Simulation summary

| Formula | Symmetry | Case | Theory | Remark | Top optical phonon [cm⁻¹] |
|---|---|---|---|---|---|
| Al₃In₂P₅ | I4̄m2 | at 2 GPa | PBE0 | without LO-TO splitting | 468 |
| C₁₆H₆F₄N₂O₂ | P2₁/c | - | r²SCAN+D3(BJ) | without LO-TO splitting | 3454 |